DFT results

Crystal; Symmetry; Case; Theory; Result
In6O3N2; C2/m, no. 12; -; DFT-r2SCAN; calculated band gap 0.00 eV
Ge(SO4)2; R3, no. 146; -; DFT-r2SCAN; "O 2p orbital occupancy per atom 4.8; normalized first moment of the occupied O 2p projected density of states about the VBM -2.96 eV"
monoclinic TaS3; -; -; r2SCAN+rVV10; "stiffness coefficient c11 61.3 GPa; stiffness coefficient c12 21.2 GPa; stiffness coefficient c13 22.1 GPa; stiffness coefficient c22 212 GPa; stiffness coefficient c23 23.9 GPa; stiffness coefficient c33 81.8 GPa"
chalcopyrite CuBSe2; I-42d; -; DFT-r2SCAN; "average QTAIM charge of Cu 0.41 e; average QTAIM charge of B 0.78 e; average QTAIM charge of Se -0.59 e"
BiCuOTe; P4/nmm, no. 129; migration of the Cu vacancy, ion charge: 1, path: the easiest; r2SCAN on a learned potential's paths; diffusion barrier 0.13 eV
orthorhombic AgInSe2; -; -; r2SCAN+SOC; "split-off energy Δ_so 0.20 eV; hole-band spin splitting 0.00 meV; valence-band spin-splitting coefficient α 0.16 eV Å; conduction-band spin splitting Δ_c 0.00 meV; conduction-band spin-splitting constant α 0.10 eV Å"
Rb2Cr2O(AsO4)2; Pnma; -; r2SCAN+U; "convex hull distance ΔE_hull 0.0 meV per atom; ρ_calc 4.19 g/cm^3"
Mg6Ir; Cmcm, no. 63; (110)-oriented surface, top layer Mg, then 2 Mg; DFT-r2SCAN; change in distance of the outermost Mg atoms from the slab midplane on relaxation -0.28 angstrom